First-principles data

At the EAM (force field) level, monoclinic WCu5 (C2/m) shows a cell volume V of 158.1 Å³ and a number of atoms in the cell of 12. At the r²SCAN level, hexagonal KBeSb (P63/mmc) shows a unit cell volume of 166.2 Å³ and a number of atoms in the cell of 6.